At the DFT (r2SCAN) level, HfCuSiAs (P4/nmm) shows a net moment of 0.00 μB/formula unit.

At the DFT (r2SCAN) level, rutile TaO2 shows a net magnetic moment of 0.00 μB per formula unit.

According to DFT (PBE), Mg4MnCdTl (P-1) has a total magnetization per formula unit of 0.00 μ_B.

According to DFT (r2SCAN), Ba2SrCa2Si2N6 (C2/c) has a total magnetic moment of 0.00 μB/formula unit.

According to DFT (r2SCAN), InVMoF6 (Ima2) (remark: the magnetic order is undecided) has a net magnetic moment of 0.00 μB per formula unit.

According to DFT (r2SCAN), NpPtGa (P2_13) (remark: the magnetic order is undecided) has a magnetic moment of 0.00 μB/formula unit.

According to DFT (r2SCAN), GeAs2 (P-3m1) has a total magnetization per formula unit of 0.00 μ_B.

According to N12, CaMn2Sb2 (P-3m1) (remark: not the ground state) has a magnetic moment per formula unit of 4.63 μB.